Mo1 Si4 Ti1 (Amm2) / PET-OMat-S (machine-learned potential) / unit cell volume (Z = 2) 170.0 Å³
C₆H₆O₈N₄ (P1̄) / r2SCAN+rVV10 / volume of the unit cell 412.8 Å³ / number of atoms in the cell 48
Cd4ZnTe5 (Imm2) / PET-MAD-S 1.6 (machine-learned potential) / unit cell volume (20 atoms) 675.1 Å³
Ru / optB88-vdW / conventional cell volume 27.47 Å³ / number of atoms in the cell 2 / volume per atom 13.73 Å³
In3GaAl2As5P (Cm) / DFT (PBEsol) / unit-cell volume 597.9 Å³ / number of formula units Z 2 / volume per atom 24.91 Å³
t-ZrO₂ / DFT (PBEsol) / unit cell volume 66.59 Å³ / number of formula units Z 2
Ca1 Mg3 Nb5 (Pmma) / DFT (r2SCAN) / unit-cell volume 1547 Å³ / number of formula units Z 8
Au1 In1 Se2 (P3m1) / MACE-MPA-0 (machine-learned potential) / cell volume (Z = 1) 120.2 Å³
Cs4Sn5 (I4) / r2SCAN+rVV10 / volume of the conventional unit cell (Z = 2) 1054 Å³
F8 O1 Sb2 (P2/c) / r2SCAN+rVV10 / volume of the conventional unit cell (Z = 4) 601.5 Å³
Ru1 W2 (Cmcm) / DFT (r2SCAN) / unit-cell volume (12 atoms) 182.8 Å³
S3 Se1 W2 (P2₁/m) / PBE+D3(BJ) / volume of the conventional unit cell 216.5 Å³ / number of formula units Z 2